Simulation summary

We ran r2SCAN meta-GGA on CdNpO<sub>4</sub> (Cmmm, orthorhombic) and found that its ΔH<sub>f</sub> is -2.48 eV/atom.
When YPdPt<sub>2</sub>Ge<sub>2</sub> (P-3m1, trigonal) is calculated with r2SCAN meta-GGA, the theoretical VBM–CBM gap is 0.00 eV.
When Ba2BiPaS6 (C2/m) is calculated with r2SCAN+rVV10 shifted to the HSE06 gap, the long-wavelength refractive index is 2.64, the high-frequency dielectric constant ε<sub>∞</sub> is 6.96, the optical constant n at 589 nm is 2.91, the optical anisotropy Δn in the long-wavelength limit is 0.044, the double refraction for 589 nm light is 0.036 and the direct absorption onset at α = 1 μm⁻¹ is 2.76 eV.
When CaBi<sub>2</sub>O<sub>6</sub> (P-31m, trigonal) is calculated with r2SCAN shifted to the HSE06 gap, the direct absorption onset at α = 1 μm⁻¹ is 2.88 eV, the theoretical E<sub>onset</sub> − E<sub>g</sub> is 0.25 eV, the direct absorption onset at α = 10 μm⁻¹ is 3.67 eV, the α at 589 nm (direct transitions only) is 0.00 per μm and the ideal PCE at 0.5 μm absorber thickness (direct transitions only) is 5.3 %.
We ran vdW-DF3-opt1 on HfTa<sub>2</sub>Ge<sub>2</sub> (P4/mbm, tetragonal) (remark: doubtful: it includes the strain energy of another functional's geometry) and found that its ΔH<sub>f</sub> is -0.45 eV/atom.
We ran r2SCAN+rVV10 with HSE06 band edges on Ag vacancy in AgCuCdSnSe4 (I-4) (in the growth that favours it most) and found that its formation energy with the Fermi level at midgap is 0.42 eV.
When Zr<sub>2</sub>Nb<sub>2</sub>Pd (I4/mmm, tetragonal) is calculated with r2SCAN meta-GGA, the plasma energy ħω_p is 4.74 eV, the Fermi velocity v<sub>F</sub> (rms) is 4.35 ×10⁵ m/s, the ρλ is 10.1 ×10⁻¹⁶ Ω m², the plasma frequency along the direction where it is lowest is 3.79 eV, the maximum plasma frequency is 5.15 eV and the resistivity × MFP along the best axis is 8.55 ×10⁻¹⁶ Ω m².
When the (10-11) facet of Mg<sub>2</sub>Ni<sub>3</sub>Si (R-3m, rhombohedral) (Mg termination above Ni) is calculated with r2SCAN meta-GGA, the WF is 3.98 eV.
We ran DFT (PBEsol) on Pd<sub>3</sub>Cu<sub>3</sub>Sn<sub>2</sub> (Pmmm, orthorhombic) (with the lattice vectors of Ni<sub>3</sub>Cu<sub>3</sub>Sn<sub>2</sub>) and found that its electronic density of states near the Fermi level (within about 0.2 eV) is 0.367 states/eV per atom, its modulus of rigidity (Hill average) is 71.67 GPa, its Hill Young's modulus E<sub>H</sub> is 198.7 GPa, its ν<sub>VRH</sub> is 0.386, its longitudinal wave velocity of the polycrystalline aggregate is 5.691 km s⁻¹ and its polycrystalline shear wave velocity is 2.453 km s⁻¹.
We ran r2SCAN+D3(BJ)-ATM on the (001) surface of Y2SnTe4 (C2/m) (20.3 Å film) and found that its surface electron affinity (EA) is 4.50 eV.
When CaAu<sub>3</sub>Al<sub>3</sub> (P2<sub>1</sub>/m, monoclinic) is calculated with r2SCAN meta-GGA, the L* is 83, the CIE 1976 a* coordinate is 1, the CIELAB yellow-blue coordinate b* is 6 and the C*<sub>ab</sub> is 6.
When SrRu2O6 (P-31m) is calculated with r2SCAN+SOC, the magnetocrystalline anisotropy constant is 3.28 MJ/m³ and the magnetocrystalline anisotropy energy is 1.3 meV per magnetic atom.
We ran HSE06 hybrid DFT on open-framework Si (Si24) (Cmcm) (-1% biaxial strain in the (010) plane) and found that its distance from silicon to the furthest atom in its first coordination sphere is 2.367 Å and its out-of-plane strain normal to (010) is 0.406 %.
We ran r2SCAN meta-GGA on RhPd<sub>8</sub>Cu<sub>2</sub> (C2/m, monoclinic) and found that its magnetic moment is 0.25 μB/atom.
When RbNaAgBi (P2<sub>1</sub>/m, monoclinic) is calculated with r2SCAN+rVV10, the shortest Ag–Bi bond length is 2.78 Å, the shortest Na–Bi bond length is 3.29 Å and the shortest Rb–Ag bond length is 3.50 Å.
We ran r2SCAN meta-GGA on LaRhCu (Imma) and found that its first-neighbor distance r(Cu–Cu) is 2.44 Å, its shortest Rh–Cu bond length is 2.72 Å and its shortest La–Rh bond length is 2.98 Å.
When R-3m CuGaO2(01-12) on Fm-3m NiO(100) is calculated with r2SCAN+rVV10 with HSE06 band edges, the valence band offset of CuGaO<sub>2</sub> with respect to NiO is 1.07 eV and the conduction band offset of CuGaO<sub>2</sub> with respect to NiO is -1.12 eV.
When Zr<sub>2</sub>GaP (Cmcm, orthorhombic) is calculated with r2SCAN meta-GGA, the shortest Zr–P bond length is 2.52 Å and the first-neighbor distance r(Ga–Ga) is 2.61 Å.
When CsPbBr<sub>3</sub> (R-3c, rhombohedral) ((0001) biaxial strain, ε<sub>∥</sub> = +3%, ε<sub>⊥</sub> = 0) is calculated with DFT (PBEsol), the elastic strain energy is 10.84 meV per atom and the mean in-plane stress σ<sub>∥</sub> (positive = tensile) is 1.355 GPa.
When ordered CdS<sub>0.25</sub>Se<sub>0.5</sub>Te<sub>0.25</sub> (P4/mmm, tetragonal) is calculated with DFT (PBEsol), the volume is 22.9 Å³ per atom.
When K<sub>2</sub>Zn<sub>4</sub>Mn<sub>2</sub>Si<sub>4</sub>O<sub>15</sub> (Imm2, orthorhombic) is calculated with r2SCAN+U, the EFG V<sub>zz</sub> (K) is -2.67 ×10²¹ V/m², the asymmetry parameter η of the K EFG tensor is 0.46, the size of the K NMR quadrupolar coupling C<sub>Q</sub> is 3.90 MHz, the frequency of the uppermost K NQR line is 2.02 MHz, the EFG V<sub>zz</sub> (Zn) is -4.14 ×10²¹ V/m² and the asymmetry parameter η of the Zn EFG tensor is 0.41.
We ran r2SCAN with HSE06's shift on amorphous As50Sb14Se36 (remark: a learned potential made the glass) and found that its index of refraction (n) for 1550 nm light is 3.479.
When ScTaMn2Ni8 (P-4m2) is calculated with r2SCAN meta-GGA, the ΔH<sub>f</sub> is -0.32 eV/atom.
When amorphous IGZO (In:Zn:Ga = 44:29:27) is calculated with r2SCAN meta-GGA (remark: a learned potential made the glass), the total dielectric constant (electronic + ionic) is 13.795.
We ran r2SCAN+U on SrLa<sub>2</sub>Cr<sub>2</sub>O<sub>7</sub> (I4/mmm, tetragonal) (remark: without LO-TO splitting) and found that its top zone-centre optical mode is 716 1/cm.
We ran r2SCAN meta-GGA on La3Ir2Cu3 (Cmcm) and found that its ⟨q<sub>Bader</sub>⟩(La) is 1.49 e, its ⟨q<sub>Bader</sub>⟩(Ir) is -1.51 e and its ⟨q<sub>Bader</sub>⟩(Cu) is -0.48 e.
When Tl2CeSe2Cl2 (I4/mmm) is calculated with r2SCAN+rVV10, the number of electrons in occupied 4p states per Se atom is 4.4, the occupied Se 4p band center relative to the valence band maximum is -1.59 eV, the number of electrons in occupied 3p states per Cl atom is 5.4 and the occupied Cl 3p band center relative to the valence band maximum is -2.74 eV.
We ran r2SCAN meta-GGA on the (110) facet of monoclinic LiYO<sub>2</sub> and found that its specific surface energy is 0.97 J m-2.
When SrCa2WO6 (R3) is calculated with r2SCAN meta-GGA, the frequency of the highest phonon mode is 791 1/cm, the maximum longitudinal phonon frequency at the Gamma point is 786 1/cm, the average phonon frequency is 329 1/cm, the Debye temperature from the mean phonon frequency is 632 K, the width of the largest phonon bandgap is 65 1/cm and the zero-point vibrational energy is 61.3 meV per atom.
We ran MACE-MPA-0 (machine-learned potential) on Co<sub>4</sub>Ni<sub>5</sub> (I4/mmm, tetragonal) and found that its ΔH<sub>f</sub> is 0.00 eV/atom.
We ran r2SCAN meta-GGA on La2PdCu3P4 (P-4m2) and found that its N(E<sub>F</sub>) is 0.30 per eV per atom.
When O vacancy in amorphous Al3O3N (mean over sites) is calculated with HSE06 hybrid DFT (remark: this method failed its lab check in oxides; a learned potential made the glass; often metastable), the trap level E<sub>t</sub> − E<sub>v</sub> (0/−1) is 4.72 eV, the trap depth E<sub>c</sub> − E<sub>t</sub> (0/−1) is -0.15 eV, the trap level E<sub>t</sub> − E<sub>v</sub> (−1/−2) is 4.60 eV, the trap depth E<sub>c</sub> − E<sub>t</sub> (−1/−2) is -0.03 eV, the trap level E<sub>t</sub> − E<sub>v</sub> (0/−2) is 4.66 eV and the trap depth E<sub>c</sub> − E<sub>t</sub> (0/−2) is -0.09 eV.